Simulation summary

BMgN2Na in #119, ε_[001] = -1.5%, uniaxial by PBEsol => energy relative to the unstrained cell 0.736 meV/atom, uniaxial stress, positive in tension -1.038 GPa
MgB4 in Pnma, +1.2% biaxial strain in the (001) plane by PET-OMat-S (machine-learned potential) => energy relative to the unstrained cell 2.295 meV/atom, mean in-plane stress, positive in tension 3.374 GPa
trizinc divanadate in #166, (0001)-plane biaxial strain: -1% by MACE-MPA-0 (machine-learned potential) => energy relative to the unstrained cell 1.295 meV/atom, mean in-plane stress, positive in tension -1.772 GPa
AsGa2In4P5 in #156, uniaxial ε_[1-100] = +4.5%, ε_⊥ = 0 by PET-MAD-S 1.6 (machine-learned potential) => energy relative to the unstrained cell 16.48 meV/atom, uniaxial stress, positive in tension 4.735 GPa
AsGa4PSb2 in #82, ε_[100] = +1%, uniaxial by PBEsol => energy relative to the unstrained cell 0.554 meV/atom, uniaxial stress, positive in tension 0.727 GPa
GaAl4P2As3 in I-4m2, +0.75% uniaxial strain along [110] by rev-vdW-DF2 => energy relative to the unstrained cell 0.299 meV/atom, uniaxial stress, positive in tension 0.589 GPa
CdSnZn2Te4 in I-4, +1.5% biaxial strain in the (001) plane by PET-MAD-S 1.6 (machine-learned potential) => energy relative to the unstrained cell 1.435 meV/atom, mean in-plane stress, positive in tension 0.459 GPa
montroydite (HgO) in Pnma, +1.5% uniaxial strain along [100] by PBEsol+D3(BJ) (remark: doubtful: it relaxed to a cell whose proportions differ from the given one's by over 8%) => energy relative to the unstrained cell 0.600 meV/atom, uniaxial stress, positive in tension 0.853 GPa
Al3Hf2Ir3Mg3Ti in #44, (001)-plane biaxial strain: +1.5% by r2SCAN => energy relative to the unstrained cell 3.818 meV/atom, mean in-plane stress, positive in tension 2.567 GPa
Al3Co2W3 in #189, +2.4% (11-20) biaxial strain, out-of-plane dimension fixed by EAM (force field) (remark: doubtful: the cells may differ in a second way, such as a distortion that only some of them made, so their differences needn't come from the stated change) => energy relative to the unstrained cell -54.18 meV/atom, mean in-plane stress, positive in tension 8.242 GPa
Cd5HgS3Te3 in #8, (001)-plane biaxial strain: -1.6% by PET-MAD-S 1.6 (machine-learned potential) => energy relative to the unstrained cell 3.041 meV/atom, mean in-plane stress, positive in tension -0.997 GPa
Ti4W5 in #164, +2% (10-10) biaxial strain, out-of-plane dimension fixed by PET-OMAD-S (machine-learned potential) => energy relative to the unstrained cell 15.01 meV/atom, mean in-plane stress, positive in tension 7.414 GPa
As2Mg2PSbSi2 in #5, (001)-plane biaxial strain: -1.5% by LDA => energy relative to the unstrained cell 3.435 meV/atom, mean in-plane stress, positive in tension -1.546 GPa
Rh4Cu2In2BC in I4/mmm, +4.5% shear strain between [110] and [001] by CHGNet 0.3.0 (machine-learned potential) => energy relative to the unstrained cell 1.104 meV/atom, shear stress 0.597 GPa
Al4InN5 in #44, (001)-plane biaxial strain: -3% by PBEsol => energy relative to the unstrained cell 17.17 meV/atom, mean in-plane stress, positive in tension -8.351 GPa
F6MoSr in #87, ε_[110] = -2%, uniaxial by MACE-MPA-0 (machine-learned potential) (remark: doubtful) => energy relative to the unstrained cell 2.849 meV/atom, uniaxial stress, positive in tension -1.559 GPa
stannite-type Cu2HgSnTe4, (100)-plane biaxial strain: +3% by PBEsol => energy relative to the unstrained cell 8.561 meV/atom, mean in-plane stress, positive in tension 1.529 GPa
Ag5SeTe2 in #15, (001)-plane biaxial strain: -1.2% by PBEsol => energy relative to the unstrained cell 1.649 meV/atom, mean in-plane stress, positive in tension -0.868 GPa
3R graphite (carbon), ε_[11-20] = +2%, uniaxial by r2SCAN+rVV10 => energy relative to the unstrained cell 11.33 meV/atom, uniaxial stress, positive in tension 20.44 GPa
orthorhombic beryllium silicon nitride in #33, (001)-plane biaxial strain: +1.6% by PET-OMat-S (machine-learned potential) => energy relative to the unstrained cell 7.743 meV/atom, mean in-plane stress, positive in tension 8.807 GPa
CoV3 in #223, ε_[001] = -1%, uniaxial by PET-OMAD-S (machine-learned potential) => energy relative to the unstrained cell 1.101 meV/atom, uniaxial stress, positive in tension -3.035 GPa
InGa3P2Sb2 in Pm, -4.5% uniaxial strain along [100], other dimensions held by HSE06 => energy relative to the unstrained cell 23.10 meV/atom, uniaxial stress, positive in tension -6.615 GPa
CrLa2MgO6 in #148, (0001)-plane biaxial strain: +0.8% by MACE-MPA-0 (machine-learned potential) => energy relative to the unstrained cell 1.550 meV/atom, mean in-plane stress, positive in tension 2.536 GPa
AgGaSc in #187, ε_[1-100] = +0.75%, uniaxial by PET-MAD-S 1.6 (machine-learned potential) => energy relative to the unstrained cell 0.487 meV/atom, uniaxial stress, positive in tension 1.100 GPa
W4Se5Te3 in P3m1, +2% uniaxial strain along [1-100] by r2SCAN+rVV10 => energy relative to the unstrained cell 4.565 meV/atom, uniaxial stress, positive in tension 3.219 GPa
GePt2SiTi2 in #160, ε_[0001] = -0.75%, uniaxial by PBEsol => energy relative to the unstrained cell 0.729 meV/atom, uniaxial stress, positive in tension -1.753 GPa
KBe2F5 in C2, -0.5% uniaxial strain along [001] by PBEsol => energy relative to the unstrained cell 0.056 meV/atom, uniaxial stress, positive in tension -0.109 GPa
wurtzite CdSe in P63mc, -2% biaxial strain in the (10-10) plane by LDA => energy relative to the unstrained cell 5.143 meV/atom, mean in-plane stress, positive in tension -1.486 GPa
InGa4P2As3 in R3m, +2.4% biaxial strain in the (0001) plane by PBEsol => energy relative to the unstrained cell 12.20 meV/atom, mean in-plane stress, positive in tension 3.445 GPa
Cd3HgTe4 in #160, ε_[1-100] = +0.75%, uniaxial by PET-OMat-S (machine-learned potential) => energy relative to the unstrained cell 0.232 meV/atom, uniaxial stress, positive in tension 0.273 GPa
ZrGeO4 in Cmmm, +1.6% biaxial strain in the (010) plane, other dimensions held by PBEsol => energy relative to the unstrained cell 10.91 meV/atom, mean in-plane stress, positive in tension 9.793 GPa
Rh3SbZn2 in #164, ε_[11-20] = -2.4%, uniaxial by PBEsol (remark: doubtful: a reported test of magnetic order or of stability may not show what is said of it) => energy relative to the unstrained cell -1.325 meV/atom